First-principles data

According to r²SCAN, Na₄Np₃VS₈ (R3̄m, No. 166) has an enthalpy of formation of -1.76 eV/atom.